Computed values

Nb5Ta2Ti in I4/mmm, no. 139; r2SCAN; Fermi-level spin polarization -6 %